Co2NiPd6 (C2/m, #12) was studied in r²SCAN, where its unit-cell volume equals 250.4 Å³ and its number of atoms in the cell equals 18. Within HSE03, Zr4Co2NiZn (R-3m, #166) is found to have a unit cell volume (hexagonal axes) of 396.0 Å³, a number of atoms in the cell of 24 and a volume per atom of 16.50 Å³. AgAl (P2_13, #198) was studied in MS2, where its unit-cell volume equals 131.4 Å³ and its number of formula units Z equals 4. Within r²SCAN, Ba2IrAu (P2_1/m, #11) is found to have a unit-cell volume (Z = 2) of 260.5 Å³ and a volume per atom of 32.56 Å³.